First-principles data

We ran r2SCAN on cadmium germanium nitride (CdGeN2) (space group Pna2_1) and found that its constant-volume heat capacity (Cv, 50 K) is 14.8 J/(mol K), its constant-volume heat capacity (Cv, 100 K) is 33.2 J/(mol K), its constant-volume heat capacity (Cv, 200 K) is 58.0 J/(mol K), its constant-volume heat capacity (Cv, 298 K) is 73.6 J/(mol K), its constant-volume heat capacity (Cv, 600 K) is 91.2 J/(mol K) and its constant-volume heat capacity (Cv, 1000 K) is 96.4 J/(mol K). We ran r2SCAN on Zn2SnGeN4 (space group Pmn2_1) and found that its constant-volume heat capacity (Cv, 50 K) is 22.4 J/(mol K), its constant-volume heat capacity (Cv, 100 K) is 61.6 J/(mol K), its constant-volume heat capacity (Cv, 200 K) is 113.6 J/(mol K), its constant-volume heat capacity (Cv, 298 K) is 146.4 J/(mol K), its constant-volume heat capacity (Cv, 600 K) is 182.4 J/(mol K) and its constant-volume heat capacity (Cv, 1000 K) is 192.8 J/(mol K).